First-principles data

AcSb (Fm-3m) / r²SCAN+rVV10 / formation energy -1.50 eV/atom
hafnium selenide (HfSe2), 2D form, two layers, parallel, Se over a deeper Se / LDA (VWN) / calculated smallest direct gap 1.283 eV
tetragonal titanium vanadium carbide (TiVC2) (P-4m2, #115) / PBE / density of states within about 0.2 eV of the Fermi level 0.486 states/eV per atom / mean Fermi velocity 3.783 10⁵ m/s
BaBNF2 (P321) / r²SCAN / calculated band gap 5.11 eV
monoclinic cobalt osmium arsenide (CoOs3As8) (P2/m, #10) / r²SCAN / net magnetic moment 0.00 μB/atom
Mg5Pb (R3) / r²SCAN / density 3.78 g/cm³ / energy above competing phases 81 meV/atom / cohesive energy 1.90 eV/atom / states at Fermi level 0.37 per eV per atom
Na4BaTe2 (R3m) / r²SCAN+rVV10, from the optical spectrum / plasma energy of the free electrons 1.94 eV
orthorhombic calcium samarium beryllium oxide (CaSm2BeO5) (Pnma, #62) / HSE06 / formation energy -3.23 eV/atom